Calculated properties

According to r2SCAN, SnSc6As2S3 (No. 12) has an elastic stiffness C11 of 185 GPa, an elastic stiffness C12 of 41.4 GPa, an elastic stiffness C13 of 34.4 GPa, an elastic stiffness C22 of 147 GPa, an elastic stiffness C23 of 73.9 GPa and an elastic stiffness C33 of 160 GPa.
According to r2SCAN, SrAgGa (P-6m2) has an elastic stiffness C11 of 83.0 GPa, an elastic stiffness C12 of 46.0 GPa, an elastic stiffness C13 of 32.1 GPa, an elastic stiffness C33 of 43.1 GPa and an elastic stiffness C44 of 24.7 GPa.